DFT results

With r2SCAN+U, we obtain for AlWO4 in C2/m a centre of the most intense infrared absorption band of 259 1/cm, an integrated IR intensity (strongest peak) of 1457 km/mol, a total IR intensity of 7198 km/mol and a highest polar LO phonon frequency of 900 1/cm. Calculations on Ag2InGaTe2Se2 in C2 with r2SCAN+rVV10 and r2SCAN yield a centre of the most intense infrared absorption band of 228 1/cm, an integrated IR intensity (strongest peak) of 214 km/mol, a total IR intensity of 1134 km/mol and a highest polar LO phonon frequency of 241 1/cm.